DFT results

According to r2SCAN+rVV10 and r2SCAN, InSbSe (Cm) has a Fröhlich coupling constant α for electrons of 0.343, a binding energy of the electron polaron of 7.5 meV, an e⁻ polaron eff. mass of 0.28 m₀, a hole Fröhlich coupling constant of 0.577, an Eb (hole polaron) of 13 meV and a hole-polaron mass m_pol of 0.68 m₀. At the r2SCAN level, marcasite-type RuAs2 (Pnnm) shows a Fröhlich coupling constant α for electrons of 0.344, a binding energy of the electron polaron of 12 meV, an e⁻ polaron eff. mass of 0.82 m₀, a hole Fröhlich coupling constant of 0.216, an Eb (hole polaron) of 7.5 meV and a hole-polaron mass m_pol of 0.33 m₀. According to r2SCAN, Ba3CaPdO6 (R-3c) has a Fröhlich coupling constant α for electrons of 4.89, a binding energy of the electron polaron of 246 meV, a hole Fröhlich coupling constant of 3.71, an Eb (hole polaron) of 183 meV and a hole-polaron mass m_pol of 5.3 m₀. According to r2SCAN+rVV10 and r2SCAN, BaSrAs2 (P-62m) has a Fröhlich coupling constant α for electrons of 0.767, a binding energy of the electron polaron of 16 meV, an e⁻ polaron eff. mass of 0.25 m₀, a hole Fröhlich coupling constant of 1.22, an Eb (hole polaron) of 25 meV and a hole-polaron mass m_pol of 0.94 m₀. According to r2SCAN, Ba2PdZrO6 (Fm-3m) has a Fröhlich coupling constant α for electrons of 1.21, a binding energy of the electron polaron of 82 meV, an e⁻ polaron eff. mass of 0.58 m₀, a hole Fröhlich coupling constant of 3.11, an Eb (hole polaron) of 218 meV and a hole-polaron mass m_pol of 6.9 m₀. According to r2SCAN, Sr2LaGaO5 (Fmmm) has a Fröhlich coupling constant α for electrons of 5.73, a hole Fröhlich coupling constant of 5.03, an Eb (hole polaron) of 263 meV and an average LO phonon energy of 49 meV. According to r2SCAN, LaAg2BiO2Se2 (P4mm) has a Fröhlich coupling constant α for electrons of 1.30, a binding energy of the electron polaron of 30 meV, an e⁻ polaron eff. mass of 0.26 m₀, a hole Fröhlich coupling constant of 3.25, an Eb (hole polaron) of 77 meV and an average LO phonon energy of 23 meV. At the r2SCAN level, lithium metaplumbate (C2/c) shows a Fröhlich coupling constant α for electrons of 1.57, a binding energy of the electron polaron of 97 meV, an e⁻ polaron eff. mass of 0.49 m₀, a hole Fröhlich coupling constant of 3.02, an Eb (hole polaron) of 190 meV and an average LO phonon energy of 60 meV. According to r2SCAN+rVV10 and r2SCAN, CaAl2Si2-type BaMg2As2 (P-3m1) has a Fröhlich coupling constant α for electrons of 0.949, a binding energy of the electron polaron of 25 meV, an e⁻ polaron eff. mass of 0.48 m₀, a hole Fröhlich coupling constant of 0.986, an Eb (hole polaron) of 26 meV and a hole-polaron mass m_pol of 0.67 m₀. At the r2SCAN+rVV10 and r2SCAN level, Sr(OH)Cl·4H2O (P-1) shows a Fröhlich coupling constant α for electrons of 3.94, a binding energy of the electron polaron of 193 meV, an e⁻ polaron eff. mass of 1.3 m₀ and an average LO phonon energy of 46 meV. At the r2SCAN level, strontium zinc oxysulfide (P63mc) shows a Fröhlich coupling constant α for electrons of 1.22, a binding energy of the electron polaron of 55 meV, an e⁻ polaron eff. mass of 0.34 m₀, a hole Fröhlich coupling constant of 2.46, an Eb (hole polaron) of 114 meV and a hole-polaron mass m_pol of 2.3 m₀. At the r2SCAN level, YBiO4 (P21/c) shows a Fröhlich coupling constant α for electrons of 1.45, a binding energy of the electron polaron of 80 meV, an e⁻ polaron eff. mass of 0.58 m₀, a hole Fröhlich coupling constant of 4.99, an Eb (hole polaron) of 294 meV and an average LO phonon energy of 54 meV. According to r2SCAN, yttrium metaborate (Ibam) has a Fröhlich coupling constant α for electrons of 2.98, a binding energy of the electron polaron of 244 meV, an e⁻ polaron eff. mass of 2.0 m₀, a hole Fröhlich coupling constant of 5.03, an Eb (hole polaron) of 421 meV and an average LO phonon energy of 79 meV. According to r2SCAN+rVV10 and r2SCAN, Tl2ZrSe3 (P21/m) has a Fröhlich coupling constant α for electrons of 1.73, a binding energy of the electron polaron of 35 meV, an e⁻ polaron eff. mass of 1.2 m₀, a hole Fröhlich coupling constant of 1.07, an Eb (hole polaron) of 22 meV and a hole-polaron mass m_pol of 0.41 m₀. According to r2SCAN, Ba2Ta2O7 (Cmcm) has a Fröhlich coupling constant α for electrons of 4.06, a binding energy of the electron polaron of 235 meV, a hole Fröhlich coupling constant of 5.18, an Eb (hole polaron) of 322 meV and an average LO phonon energy of 56 meV. According to r2SCAN, aluminum thiophosphate (I-4) has a Fröhlich coupling constant α for electrons of 1.10, a binding energy of the electron polaron of 54 meV, an e⁻ polaron eff. mass of 1.1 m₀ and an average LO phonon energy of 49 meV.